DFT-r2SCAN predicts that CaPtInSn intermetallic (#38) has an ω_p of 4.18 eV, a Fermi velocity v_F (rms) of 7.09 ×10⁵ m/s, a ρλ of 21.5 ×10⁻¹⁶ Ω m², a lowest Drude plasma frequency of 3.70 eV, an ω_p,max of 4.82 eV and an electrical resistivity times electron mean free path (ρ·λ) for transport along the best axis of 16.1 ×10⁻¹⁶ Ω m². DFT-r2SCAN predicts that Sc2MnFeGe2 (Ibam) has an ω_p of 1.65 eV, a Fermi velocity v_F (rms) of 2.27 ×10⁵ m/s, a ρλ of 46.2 ×10⁻¹⁶ Ω m², a lowest Drude plasma frequency of 1.07 eV, an ω_p,max of 1.94 eV and an electrical resistivity times electron mean free path (ρ·λ) for transport along the best axis of 34.9 ×10⁻¹⁶ Ω m². DFT-r2SCAN gives Ca4Au (Fdd2) an ω_p of 2.92 eV, a Fermi velocity v_F (rms) of 4.12 ×10⁵ m/s, a ρλ of 25.2 ×10⁻¹⁶ Ω m², a lowest Drude plasma frequency of 2.78 eV, an ω_p,max of 3.04 eV and an electrical resistivity times electron mean free path (ρ·λ) for transport along the best axis of 23.1 ×10⁻¹⁶ Ω m². DFT-r2SCAN predicts that BaMgAl3 intermetallic (#119) has an ω_p of 3.85 eV, a Fermi velocity v_F (rms) of 6.36 ×10⁵ m/s, a ρλ of 22.7 ×10⁻¹⁶ Ω m², a lowest Drude plasma frequency of 2.76 eV, an ω_p,max of 4.30 eV and an electrical resistivity times electron mean free path (ρ·λ) for transport along the best axis of 19.4 ×10⁻¹⁶ Ω m².